DFT results

CsNaInI3 (space group P21/m) by r2SCAN+rVV10 -> nearest-neighbour In–I distance 3.16 Å, nearest-neighbour Na–I distance 3.16 Å, nearest-neighbour Cs–I distance 3.78 Å
La6Ge2Sb3Te (space group C2/m) by r2SCAN+rVV10 -> nearest-neighbour La–Ge distance 3.09 Å, nearest-neighbour La–Sb distance 3.18 Å, nearest-neighbour La–Te distance 3.25 Å
Y6Ru5Zn (space group Cmmm) by r²SCAN -> nearest-neighbour Y–Ru distance 2.91 Å, nearest-neighbour Y–Zn distance 2.99 Å
monoclinic C6ON4 (space group P21/c) by r2SCAN+rVV10 -> nearest-neighbour C–N distance 1.15 Å, nearest-neighbour C–O distance 1.42 Å
tetragonal La-Mg-In compound La2MgIn9 (space group P4/mmm) by r²SCAN -> In–In nearest-neighbor distance 3.16 Å, nearest-neighbour Mg–In distance 3.16 Å, nearest-neighbour La–In distance 3.37 Å
tetragonal Nb-W-Ir compound NbW4Ir5 (space group P4/mmm) by r²SCAN -> nearest-neighbour W–Ir distance 2.72 Å, Nb–Nb nearest-neighbor distance 2.78 Å
GaTi4Se4S4 (space group F-43m) by r²SCAN -> nearest-neighbour Ti–S distance 2.37 Å, nearest-neighbour Ga–Se distance 2.40 Å
trigonal Mn2(OH)2BrCl (space group P3m1) by r2SCAN+U+rVV10 -> nearest-neighbour O–H distance 0.97 Å, nearest-neighbour Mn–O distance 2.17 Å, nearest-neighbour H–Cl distance 2.61 Å, nearest-neighbour H–Br distance 2.70 Å
monoclinic calcium tungsten fluoride CaWF5 (space group P21/c) by r2SCAN+U -> nearest-neighbour W–F distance 2.03 Å, nearest-neighbour Ca–F distance 2.20 Å
LaNpO2Te (space group Cmcm) by r²SCAN -> nearest-neighbour Np–O distance 2.33 Å, nearest-neighbour La–O distance 2.41 Å, nearest-neighbour La–Te distance 3.49 Å
Rb3Fe2S4 (space group Pnma) by r2SCAN+rVV10 -> nearest-neighbour Fe–S distance 2.27 Å, nearest-neighbour Rb–S distance 3.22 Å
TaNb4In (space group C2/m) by r²SCAN -> Nb–Nb nearest-neighbor distance 2.78 Å, nearest-neighbour Ta–Nb distance 2.85 Å, nearest-neighbour Nb–In distance 2.94 Å